[r2SCAN meta-GGA] WFeRuZn [F-43m] (remark: With all its spins parallel, the crystal lies 92 meV per spin above this order in r2SCAN, which is far less than in the model. So its spins don't follow the model, and none of these values can be relied on): Weiss constant θ = -1290 K
[r2SCAN meta-GGA] Ra3Os2O9 [No. 166] (remark: With all its spins parallel, the crystal lies 101 meV per spin above this order in r2SCAN, which is far more than in the model. So its spins don't follow the model, and none of these values can be relied on): Weiss constant θ = -228 K
[r2SCAN+U] KNaV4O9·2H2O [No. 15]: Weiss constant θ = 16 K
[r2SCAN+U+rVV10] LiFe3Cl8 [No. 12]: Weiss constant θ = 23 K
[r2SCAN+rVV10] C22H34N2Ni2O20 [P-1]: Weiss constant θ = -0.58 K
[r2SCAN+U+rVV10] WBr2Cl2 [No. 12]: Weiss constant θ = -94 K
[r2SCAN meta-GGA] Cs3RbTc2O8 [No. 12] (remark: Some of its fitted couplings may be false, so none of these values can be relied on): Weiss constant θ = 1.6 K
[r2SCAN meta-GGA] Ti6FeGe2 [No. 189] (remark: With all its spins parallel, the crystal lies 5.7 meV per spin above this order in r2SCAN, which is far less than in the model. So its spins don't follow the model, and none of these values can be relied on): Weiss constant θ = -148 K
[r2SCAN+U] SnV2(P2O7)2 [No. 1]: Weiss constant θ = 6.5 K
[r2SCAN+U] CaCoF6 [R-3]: Weiss constant θ = -0.61 K
[r2SCAN+U] Rb2Co(H2P2O7)2·2H2O [P-1]: Weiss constant θ = -0.42 K
[r2SCAN+U] potassium nickel trichloride (KNiCl3) [No. 194]: Weiss constant θ = -29 K
[r2SCAN meta-GGA] NaGdCr2O8 [No. 119]: Weiss constant θ = -0.12 K
[r2SCAN+rVV10] Ag2MnSnTe4 [No. 121]: Weiss constant θ = -73 K
[r2SCAN+U] BaVO3 [No. 20]: Weiss constant θ = 119 K
[r2SCAN meta-GGA] Ta2VS6 [Cm]: Weiss constant θ = -120 K